Compound; Space group; Method; Remark; Result
magnesium cadmium oxide MgCd2O3; Cmc2_1, no. 36; r2SCAN; signs depend on the cell's orientation; "linear electro-optic coefficient r33 4.48 pm/V; linear electro-optic coefficient r13 -2.08 pm/V; linear electro-optic coefficient r51 -1.57 pm/V; linear electro-optic coefficient r23 -1.36 pm/V; linear electro-optic coefficient r42 -1.04 pm/V"
AlB2-type zirconium diboride; -; r2SCAN; -; DOS(E_F) 0.092 per eV per atom